Simulation summary

| Formula | Symmetry | Case | Method | Remark | Result |
|---|---|---|---|---|---|
| Mn2FeAl | P4/mmm | - | DFT-PBEsol | - | bulk modulus 189 GPa |
| RbPd2H | Fd-3m | - | DFT-r2SCAN | - | NN Pd–H separation 1.80 Å; NN Rb–Pd separation 3.44 Å |
| SrZnP | Pnma | - | DFT-r2SCAN | - | imaginary dielectric function ε_2 (interband only) at 3 eV 11; imaginary dielectric function ε_2 (interband only) at 5 eV 7.4 |
| BaCo2Ga3 | Cmcm | - | DFT-r2SCAN | - | mean Ba Bader volume 25.0 Å³; mean Co Bader volume 14.8 Å³; mean Ga Bader volume 17.7 Å³ |
| SbIn3S4Te2 | Cm | -1.6% uniaxial strain along [001] | DFT-PBEsol | - | cell volume per atom 31 Å^3/atom |
| Cd2GeSiAs4 | I-4 | electrons | HSE06 + SOC | - | Seebeck coefficient α for a doping density of 1e+18/cm³ at 300 K -165 μV/K; Seebeck coefficient α for a doping density of 1e+19/cm³ at 300 K -53 μV/K; Seebeck coefficient α for a doping density of 1e+20/cm³ at 300 K -49 μV/K |
| H2SO4 | C2/c | - | r²SCAN+rVV10 shifted to the HSE06 gap | - | static refractive index n(0) 1.54; high-frequency dielectric constant 2.36; refractive index at a wavelength of 589 nm 1.55; long-wavelength birefringence 0.105; 589 nm birefringence 0.108; Abbe number 91 |
| CaBi2Ta2O9 | Cmc21 | point defect Dy_Ca | r²SCAN with HSE06 band edges | further charges may be stable | N_unpaired (excluding 4f, q = +1) 0.00; N_unpaired (excluding 4f, q = 0) 1 |
| CuInSiS4 | I-4 | - | DFT-r2SCAN | signs depend on the cell's orientation | r51 (electronic contribution) -4.49 pm/V; r13 (electronic contribution) -4.40 pm/V; r63 (electronic contribution) -1.11 pm/V; r41 (electronic contribution) -1.13 pm/V |
| La12Cu5Bi | Immm | - | DFT-r2SCAN | - | V_zz at the Bi nucleus -25.2 ×10²¹ V/m²; quadrupole asymmetry parameter for bismuth 0.21; magnitude of the Bi quadrupole coupling constant 257 MHz; highest Bi NQR frequency 42.7 MHz |
| RhInBi | F-43m | - | DFT-r2SCAN | - | centroid of the occupied Bi 6s PDOS (E_F = 0) -11.22 eV; 6p-projected electron count per Bi site in the occupied bands 3.0; centroid of the occupied Bi 6p PDOS (E_F = 0) -3.59 eV |
| ordered Mg0.25Zn0.75Se0.25S0.5Te0.25 | Amm2 | - | PET-MAD-S 1.6 (machine-learned potential) | - | bulk modulus 59 GPa |
| HfMo2 | I4/mmm | - | DFT-r2SCAN | - | magnitude of the Mo quadrupole coupling constant 1.33 MHz; highest Mo NQR frequency 0.398 MHz |
| YMo16O44 | P1 | - | r²SCAN+U | - | absolute difference between majority- and minority-spin VBM energies 0.09 eV; conduction band edge splitting ΔE_c between spin channels 0.07 eV |
| Ruddlesden-Popper Sr3Fe2O6 | I4/mmm | +3% [001]/[110] shear strain | DFT-r2SCAN | not the ground state; without LO-TO splitting | highest Γ-point phonon frequency 618 cm⁻¹ |
| ordered In0.625Ga0.25Sc0.125N | P3m1 | - | DFT (LDA) | - | electron effective mass m* 0.10 m_e |